* Sc5MgCu4 (P4/mmm): DFT (r2SCAN) Mg-site Vzz -0.58 ×10²¹ V/m², EFG asymmetry parameter η at the Mg site 0.00, absolute value of the nuclear quadrupole coupling constant of magnesium 2.81 MHz, highest-frequency Mg NQR line 0.842 MHz